HSE06 gives BaBiCuS$_{3}$ (No. 63) a calculated smallest direct gap of 2.26 eV.

HSE06 gives LiHgB$_{3}$O$_{6}$ (No. 12) a calculated smallest direct gap of 4.67 eV and a mass density of 3.51 g/cc.

HSE06 gives LaFeN$_{2}$ (No. 122) a calculated smallest direct gap of 2.16 eV.

HSE06 predicts that Ca$_{4}$SbAsO (No. 107) has a calculated smallest direct gap of 2.05 eV.